DFT results

PoHgSe<sub>2</sub> (space group C2/m), two-dimensional structure, 4-layer slab | HSE06+D3 | cleaving energy: 0.39 J/m²
C2/c LaNbO4(110) on Pnnm RuSb2(010) | r2SCAN+rVV10 | ideal work of separation: 0.39 J/m² | shortest interatomic distance across the interface: 2.91 Å | interface dipole potential step ΔV: -0.71 eV
BaBiO(AsO<sub>4</sub>) (space group P-1) | r2SCAN shifted to the HSE06 gap | photon energy hν at the 1 per micron onset of direct absorption: 4.95 eV | calculated onset energy in excess of the band gap E<sub>g</sub>: 0.20 eV | photon energy hν at the 10 per micron onset of direct absorption: 5.19 eV | direct optical absorption coefficient α at λ = 589 nm: 0.00 per μm | ideal solar conversion efficiency of a 0.5 micron thick PV cell without phonon-assisted absorption: 0.0 %
HfTi<sub>4</sub>C<sub>5</sub> (space group R-3m), +1.5% axial strain in the [11-20] direction | PET-OMat-S (machine-learned potential) | strain energy: 2.838 meV per atom | axial stress under uniaxial loading (tensile positive): 5.734 GPa
Fe<sub>5</sub>B<sub>3</sub> (space group I4/mcm) | DFT (r2SCAN) | average partial charge on iron by Bader partitioning: 0.44 e | average partial charge on boron by Bader partitioning: -0.74 e
BaOs2P2 (space group I4/mmm) | DFT (r2SCAN) | R(450 nm): 37 % | R(550 nm): 34 % | R(633 nm): 48 % | R(650 nm): 50 %
La<sub>4</sub>CoPt (space group C2/c) | DFT (r2SCAN) | ħω_p (intraband, unscreened): 1.99 eV | lowest of the three principal unscreened plasma energies: 1.77 eV | energy of the lowest-lying plasmon: 11.25 eV | solar energy absorption of an opaque layer: 45 % | visible light transmittance of a 10 nm film: 27 % | spectral width of the hyperbolic regime: 0.00 eV
Hf3AlN (space group Cmcm), W substituting for Hf (15-fold site), 1 in 18 | hybrid DFT (HSE06) | substitution energy E<sub>sub</sub>: 1.72 eV
V<sub>2</sub>Rh<sub>3</sub>Si (space group Cmmm) | DFT (r2SCAN) | magnetic ordering temperature in the mean-field approximation: 325 K | T<sub>CW</sub>: -197 K
Li<sub>2</sub>TcBr<sub>6</sub> (space group R-3) | r2SCAN+rVV10 | calculated bandgap: 1.83 eV
SrLaYF8 (space group C2) | DFT (r2SCAN) (remark: doubtful: two programs disagree under PBEsol) | conduction-band effective mass: 4.63 m_e
CsKSiSeS<sub>2</sub> (space group C2/m) | r2SCAN+rVV10 | average vibrational frequency of the cesium atoms: 59 cm-1 | average vibrational frequency of the potassium atoms: 101 cm-1 | average vibrational frequency of the silicon atoms: 379 cm-1 | average vibrational frequency of the selenium atoms: 120 cm-1 | average vibrational frequency of the sulfur atoms: 226 cm-1
Ba<sub>2</sub>ZnAs<sub>2</sub> (space group Ibam) | r2SCAN+rVV10 | ρ<sub>calc</sub>: 5.39 g/cm³ | energy relative to competing phases: -57 meV per atom | E<sub>coh</sub>: 3.62 eV/atom
Rh3Sn (space group I4/mmm), -3% biaxial strain in the (100) plane | HISS | lowest optical-branch frequency at the BZ center (negative for an imaginary mode): -80.82 cm-1
Sb<sub>4</sub>S<sub>3</sub> (space group R-3m) | r2SCAN+rVV10 | R(450 nm): 54 % | R(550 nm): 54 % | R(633 nm): 50 % | R(650 nm): 49 %
TaVCo<sub>2</sub>Sn<sub>2</sub> (space group Pm) | DFT (r2SCAN) | conduction-band effective mass: 0.80 m_e
Hf(0001)/LaRu<sub>2</sub>(111) | r2SCAN+rVV10 | ideal work of separation: 2.99 J/m² | shortest interatomic distance across the interface: 2.53 Å | contact potential difference (CPD): 1.87 eV
Li2NiGe3O8 (space group P4332) | Boltzmann equation in r2SCAN+U | κ<sub>C</sub>/(κ<sub>P</sub> + κ<sub>C</sub>) at T = 300 K (r2SCAN+U phonon BTE): 4.83 % | mode-averaged phonon linewidth normalized by frequency at 300 K in r2SCAN with a Hubbard U correction: 1.1 %
CuAg (space group I4<sub>1</sub>/amd) | DFT (LDA) | N(E) within ~0.2 eV of E<sub>F</sub>: 0.278 states/eV per atom | mean carrier speed at the Fermi energy: 11.82 10⁵ m/s | second-order elastic constant C<sub>11</sub>: 168.8 GPa | second-order elastic constant C<sub>12</sub>: 169.5 GPa | second-order elastic constant C<sub>13</sub>: 142.9 GPa | second-order elastic constant C<sub>33</sub>: 201.1 GPa
K<sub>2</sub>Zn(H<sub>2</sub>P<sub>2</sub>O<sub>7</sub>)<sub>2</sub>·2H<sub>2</sub>O (space group P-1), n-type carriers | r2SCAN + spin-orbit coupling | thermoelectric power (TEP) at 600 K with doping of 1e+18 per cubic centimetre: -499 μV/K | thermoelectric power (TEP) at 600 K with doping of 1e+19 per cubic centimetre: -303 μV/K | thermoelectric power (TEP) at 600 K with doping of 1e+20 per cubic centimetre: -127 μV/K
Fr<sub>2</sub>Pu<sub>2</sub>O<sub>7</sub> (space group C2/m) | DFT (r2SCAN) | d<sub>NN</sub>(Pu–O): 1.81 Å | d<sub>NN</sub>(Fr–O): 3.04 Å
Ni2InSn2, (100) film, about 9 Å thick ({100} on the underlying tetragonal axes), with Sb for the outermost Sn | DFT (r2SCAN) | calculated bandgap: 0.00 eV
Y6Ru5Cu (space group Immm) | DFT (r2SCAN) | volume-normalised absorption cross-section of a small spherical particle in water over 400–700 nm: 20 μm²/μm³ | volume-normalised absorption cross-section of a small spherical particle in water over 700–1350 nm: 6.0 μm²/μm³
CaY<sub>3</sub>Mn<sub>4</sub>O<sub>12</sub> (space group Pm) | r2SCAN+U | single-crystal elastic constant C11: 288 GPa | single-crystal elastic constant C12: 137 GPa | single-crystal elastic constant C13: 127 GPa | single-crystal elastic constant C22: 275 GPa | single-crystal elastic constant C23: 144 GPa | single-crystal elastic constant C33: 246 GPa
TaC(100)/Ag<sub>2</sub>SiO<sub>3</sub>(001) | r2SCAN+rVV10 | shortest interatomic distance across the interface: 1.97 Å | interface dipole potential step ΔV: -0.35 eV
NiGe<sub>2</sub> (space group Fm-3m) | DFT (r2SCAN) | formation energy from the elements: -0.13 eV/atom
RbScGeSe<sub>3</sub> (space group P2<sub>1</sub>/m) | r2SCAN+rVV10 | E<sub>hull</sub>: 5 meV per atom | E<sub>coh</sub>: 4.22 eV/atom | ρ<sub>calc</sub>: 4.32 g/cm³
In<sub>3</sub>GaP<sub>4</sub> (space group P-43m), missing Ga atom, optimal growth conditions for forming the defect | r2SCAN with HSE06 band edges | E<sub>form</sub> (E<sub>F</sub> at midgap): 2.59 eV
BaSrMgP2 (space group Cmc21), at 600 K | r2SCAN+rVV10 | frequency ω at which the normalized cumulative κ<sub>L</sub> reaches 50%: 45 cm-1 | frequency ω at which the normalized cumulative κ<sub>L</sub> reaches 90%: 172 cm-1
Tb<sub>2</sub>FeC<sub>4</sub> (space group Ibam) | DFT (r2SCAN) | non-4f contribution to the total magnetic moment: 0.00 μB per formula unit
amorphous Ni<sub>0.5</sub>B<sub>0.3</sub>W<sub>0.2</sub> alloy | DFT (r2SCAN) (remark: a learned potential made the glass; this method failed its lab check) | total thermal conductivity k (600 K): 9.59 W/mK
Pt<sub>3</sub>TeS<sub>3</sub>Se<sub>2</sub> (space group P3m1), -3% equibiaxial strain in (0001) | HSE06+D3(BJ) (remark: doubtful) | calculated minimum direct energy gap: 1.378 eV